First-principles data

BSi2As (I-42d)
functional: Hartree-Fock
unit cell volume (16 atoms): 268.7 Å³

PdNiSn (P4/nmm)
functional: SevenNet-l3i5 (machine-learned potential)
unit cell volume: 97.91 Å³
number of formula units Z: 2
volume per atom: 16.32 Å³